Simulation summary

When the (0001) surface of CdI2-type VI2 (P-3m1) (ending in I over V) is calculated with r²SCAN+U+rVV10, the cleavage energy is 14.3 meV Å⁻² and the isotropic surface stress f (tensile positive) is 0.0 N/m.
When the (100) face of monoclinic Bi2 Ni1 (C2/m) (outermost layer Bi, subsurface Bi and Ni) is calculated with r2SCAN, the cleavage energy is 23.0 meV Å⁻² and the isotropic surface stress f (tensile positive) is 0.3 N/m.
When the (001) face of monoclinic C$_{3}$H$_{4}$KN$_{7}$O (P2$_{1}$) (outermost layer H, subsurface HNO) is calculated with r²SCAN+rVV10, the cleavage energy is 54.4 meV Å⁻², the energy of occupied surface states above the valence band maximum is 0.61 eV, the surface LUMO depth below the bulk conduction band minimum is 0.30 eV and the isotropic surface stress f (tensile positive) is 0.1 N/m.